formula; space group; method; conventional cell volume (hexagonal axes) [Å³]; number of atoms in the cell; volume per atom [Å³]
yttrium borate; R-3c, rhombohedral; r2SCAN+rVV10; 353.4; 30; 11.78